Crystal & Symmetry & Theory & Ratio of the lowest phonon gap's upper edge to its lower (1 if there is no gap) by r2SCAN & Zero-point energy by r2SCAN [meV per atom] & Vibrational entropy at 298 K by r2SCAN [J/(mol K)] \\
\hline
MgZr(BO3)2 & R-3 & r²SCAN, harmonic & 1.25 & 99.8 & 136 \\